Calculated properties

G₀W₀@r2SCAN run on Mn3Ga2O8 (C2/m), start: r²SCAN finished: G₀W₀(r²SCAN) bandgap = 2.70 eV, spin-conserving E_g^dir (G0W0/r²SCAN) = 2.75 eV, energy separation between spin-up and spin-down conduction band edges from one-shot GW on r2SCAN = 0.00 eV, energy separation between the spin-up and spin-down valence band maxima in single-shot GW starting from r2SCAN = 0.00 eV